According to r2SCAN+rVV10, Rb<sub>2</sub>CePuSe<sub>4</sub> (P2/m) has a convex hull distance ΔE<sub>hull</sub> of 0.0 meV/atom, an energy of cohesion of 4.49 eV atom⁻¹ and a crystal density of 5.59 g/cm^3.

At the r2SCAN level, NaCoTiSe<sub>3</sub> (P2<sub>1</sub>/m) shows a convex hull distance ΔE<sub>hull</sub> of 1 meV/atom, an energy of cohesion of 4.07 eV atom⁻¹ and a crystal density of 4.85 g/cm^3.

According to r2SCAN+rVV10, CuGaI<sub>4</sub> (I-4) has a convex hull distance ΔE<sub>hull</sub> of 0.0 meV/atom, an energy of cohesion of 2.62 eV atom⁻¹, a crystal density of 5.04 g/cm^3 and a ΔH<sub>f</sub> (incl. SOC) of -0.440 eV atom⁻¹.

At the r2SCAN+rVV10 level, Cs2BaThS4 (P2/m) shows a convex hull distance ΔE<sub>hull</sub> of 0.0 meV/atom, an energy of cohesion of 4.87 eV atom⁻¹, a crystal density of 4.69 g/cm^3 and a ΔH<sub>f</sub> (incl. SOC) of -2.069 eV atom⁻¹.